Computed values

Sn2NiSc8 (space group C2/m) was studied in r2SCAN, where its mean Bader charge (Sc) equals 1.08 e, its mean Bader charge (Ni) equals -3.27 e and its mean Bader charge (Sn) equals -2.68 e.
Cl_S in sulvanite-type TaCu3S4 was studied in r²SCAN with HSE06 band edges, where its zero phonon line (hole capture at charge 0) equals 1.93 eV, its relaxation energy (hole capture at charge 0) equals 0.36 eV, its mean phonon energy (hole capture at charge 0) equals 24 meV, its lower bound on the Huang Rhys factor (hole capture at charge 0) equals 15.0, its classical barrier to nonradiative capture (hole capture at charge 0) equals 1.69 eV and its emission peak if radiative (hole capture at charge 0) equals 1.57 eV.
Within r²SCAN+rVV10, a film of rhodium(III) sulfide (001) [Pbcn] on zinc chromite (110) [Fd-3m], coincidence cell 2 is found to have a work of separation of 1.78 J/m², a shortest distance across of 2.07 Å and an interface dipole of 0.489 eV.
Within r2SCAN, Y3AsSe3 (space group I4132) is found to have a bulk modulus of 53 GPa.